First-principles data

cubic AgSn2Se4 (space group Fd-3m) was studied in r2SCAN+rVV10, where its unit cell volume equals 1471 Å³, its number of formula units Z equals 8 and its volume per atom equals 26.27 Å³. alpha-CsCl (space group Pm-3m) was studied in DFT (PBE), where its unit cell volume equals 70.02 Å³, its number of formula units Z equals 1 and its volume per atom equals 35.01 Å³. sodalite-type Ca4Al6O12Te was studied in DFT (r2SCAN), where its unit cell volume equals 768.7 Å³ and its number of formula units Z equals 2. Within DFT (r2SCAN), hexagonal GaB2 (space group P6/mmm) is found to have a unit cell volume of 28.06 Å³, a number of atoms in the cell of 3 and a volume per atom of 9.354 Å³.